Computed values

SixCr1−xSe2 (x = 0.938) in No. 14, random-alloy phase
functional: DFT-HSE06
calculated electronic band gap: 1.42 eV

Rb3Ca2CuCl9 (rubidium calcium copper chloride) in No. 12
functional: DFT-HSE06
calculated electronic band gap: 2.63 eV